Simulation summary

At the PET-OMat-S (machine-learned potential) level, Ir3Rh3Co10 in No. 5 shows a cell volume V (32 atoms) of 388.7 Å³. At the LDA level, strontium titanium oxide in No. 38 (remark: doubtful) shows a cell volume V of 115.4 Å³ and a number of formula units Z of 2.